First-principles data

Q: What does PBE+D3(BJ) give for CuAu-ordered Ga₀.₅Al₀.₅N in P-4m2, tetragonal?
A: The cell volume V (4 atoms) is 43.85 Å³ and the volume per atom is 10.96 Å³.

Q: What does vdW-DF3-opt2 give for ZnSiSbP in I212121?
A: The cell volume is 368.0 Å³, the number of formula units Z is 4 and the volume per atom is 23.00 Å³.

Q: What does r²SCAN give for O₃W in Ima2, orthorhombic?
A: The cell volume V (Z = 4) is 217.6 Å³ and the volume per atom is 13.60 Å³.

Q: What does vdW-DF2 give for AgF₄H₂K in I422, tetragonal?
A: The unit-cell volume is 209.3 Å³ and the number of atoms in the cell is 16.

Task: estimate the HSEsol result for HfLuO₄Rb in Pmma, orthorhombic.
Answer: cell volume 245.4 Å³ and number of formula units Z 2

Q: What does r²SCAN give for CaMgRhH5 in P4/nmm?
A: The unit cell volume (16 atoms) is 162.7 Å³ and the volume per atom is 10.17 Å³.

Q: What does PET-OMat-S (machine-learned potential) give for Ni₂V in I4/mmm, tetragonal?
A: The volume of the unit cell (Z = 2) is 69.46 Å³ and the volume per atom is 11.58 Å³.

Q: What does r²SCAN give for BiPb₇Te₈ in Fm-3m, cubic?
A: The unit cell volume is 2224 Å³ and the number of formula units Z is 4.